cubic BiPbLi [#216] by MACE-MPA-0 (machine-learned potential) => unit cell volume 408.4 Å³, number of formula units Z 4
La2IrO5 [I4/m] by r2SCAN meta-GGA => unit cell volume (32 atoms) 473.0 Å³, volume per atom 14.78 Å³
Th4SiS3 [I4/mmm] by r²SCAN+rVV10 => unit cell volume 389.3 Å³, number of formula units Z 2
ScCu2InO4 [C2/m] by PET-OMAD-S+D3(BJ) (machine-learned potential) => unit cell volume 205.7 Å³, number of formula units Z 2, volume per atom 12.85 Å³